DFT results

When Ag₂AuBaPt [I4mm] is calculated with MACE-MPA-0 (machine-learned potential), the conventional cell volume (Z = 2) is 242.5 Å³ and the volume per atom is 24.25 Å³.

We ran BEEF-vdW on LaAgGa2Al [I-4m2] and found that its conventional cell volume (Z = 2) is 211.3 Å³ and its volume per atom is 21.13 Å³.